Simulation summary

formula, space group, functional, width of hyperbolic range [eV], mean interband ε2 from 800 to 2500 nm
BaNiZn3, Cmcm, r²SCAN, 0.00, 40
Sc6Ag5Al, Cmmm, r²SCAN, 0.00, 23